When O-site Cl in Ca4Nb2O9 in P21/c, #14 (4e (0.17, 0.17, 0.55)) is calculated with r2SCAN with HSE06 band edges (remark: further charges may be stable), the zero-phonon line energy E_ZPL for capture of a hole by the defect with charge 0 is 4.29 eV, the dFC (hole capture, initial charge state 0) is 0.96 eV, the ⟨ħω⟩ (h⁺ capture, initial q = 0) is 76 meV, the lower bound on the electron–phonon coupling strength (Huang–Rhys S) for hole capture at defect charge 0 is 12.6, the classical energy barrier for hole capture by multiphonon emission at charge 0 is 2.88 eV and the emission peak energy for radiative hole capture in charge state 0 is 3.33 eV. When TaCuAl in Imma, #74 is calculated with SOGGA, the calculated energy band gap is 0.00 eV. When Sc2ZrTe4 in C2/m is calculated with r2SCAN+rVV10, the closest Sc–Te contact distance is 2.89 angstrom and the closest Zr–Te contact distance is 2.90 angstrom. We ran PET-MAD-S 1.6 (machine-learned potential) on Sc2Pd2AgAu in Amm2 and found that its frequency of the lowest Γ-point optical mode (negative values denote imaginary frequencies) is 27.34 cm⁻¹.